Calculations on BeCo2O4 in No. 227 with r2SCAN+U+rVV10 yield a net moment of 0.00 μB/formula unit.

With r2SCAN, we obtain for rock-salt HfB a net moment of 0.00 μB/formula unit.